Calculations on PdSe (P42/mmc) with r2SCAN (remark: without scattering by electrons) yield a κ_lat along the a axis at 300 K from the phonon Boltzmann equation in r2SCAN of 17.48 W/m·K, a phonon thermal conductivity along b at 300 K from r²SCAN Boltzmann transport calculations of 17.48 W/m·K, a lattice thermal conductivity κ_L in the c direction at 300 K from the phonon BTE with the r2SCAN functional of 12.05 W/m·K, a r2SCAN-BTE orientationally averaged lattice thermal conductivity at 300 K in the isotopically pure limit of 16.20 W/m·K and a highest principal lattice thermal conductivity (LTC) at 300 K from an r2SCAN phonon BTE calculation of 17.48 W/m·K.
With r2SCAN, we obtain for Pd2Zn2In (P4/mbm) a lightness in the CIE L*a*b* color space of 83, an a* of 0.00, a color parameter b* of 5 and a C*_ab of 5.
Calculations on MgPdPtZn (F-43m) with r2SCAN yield a plasma frequency ω_p of 6.92 eV, a root mean square (RMS) electron velocity on the Fermi surface of 8.86 ×10⁵ m/s and a figure of merit ρ_0λ of 9.81 ×10⁻¹⁶ Ω m².
Calculations on LaY₃Co₈P₈ (P4/mmm) with r2SCAN yield a mean net atomic charge of La from Bader analysis of 1.56 e, a mean net atomic charge of Y from Bader analysis of 1.73 e, a mean net atomic charge of Co from Bader analysis of 0.01 e and a mean net atomic charge of P from Bader analysis of -0.85 e.
Calculations on copper(II) hexafluorotitanate (P-1) with r2SCAN yield an effective mass of electrons at an angle of 2° to the crystallographic c axis of 7.8 m_0 and an electron effective mass along a direction 3° from [100] of 25 m_0.
Calculations on GdCuOSe (P4/nmm) with HSE06 yield a highest spin moment of any atom of 6.849 μ_B.
Calculations on C₇H₈O₉PbS (P-1) with r²SCAN+rVV10 yield an elastic constant C11 of 48.3 GPa, an elastic constant C12 of 30.1 GPa, an elastic constant C13 of 21.4 GPa, an elastic constant C22 of 73.3 GPa, an elastic constant C23 of 24.6 GPa and an elastic constant C33 of 56.1 GPa.
Calculations on InF₂ (C2/c) with r2SCAN yield an In RMS displacement per axis at 298 K of 0.127 Å and a F RMS displacement per axis at 298 K of 0.144 Å.